hafnium disulphide in Ibam, #72 by r2SCAN+rVV10 → volume of the conventional unit cell (12 atoms) 337.7 Å³
Ag2In2Sn in P4/mbm, #127 by GGA-PBEsol → cell volume (Z = 2) 217.5 Å³
CuAl3 in R-3m, #166 by GGA-PBE → unit cell volume (hexagonal axes) 182.3 Å³, number of formula units Z 3
ordered Sn0.25Si0.75O2 in C2, #5 by rigid-ion Morse (force field) → volume of the conventional unit cell 354.6 Å³, number of atoms in the cell 24
Ba3Gd2Th5As10 in P-3m1 by r2SCAN+rVV10 → unit-cell volume (Z = 1) 583.0 Å³
AuCuPtSn in F-43m, #216 by SevenNet-l3i5 (machine-learned potential) → volume of the unit cell 272.4 Å³, number of atoms in the cell 16
NbFeAs in P-62m, #189 by HSE06 hybrid DFT (remark: not the ground state; doubtful: it relaxed to a cell whose proportions differ from the given one's by over 8%) → cell volume V 131.4 Å³, number of atoms in the cell 9
Y2ScHf3Ir6 in Immm, #71 by GGA-PBEsol → unit cell volume (Z = 2) 421.9 Å³, volume per atom 17.58 Å³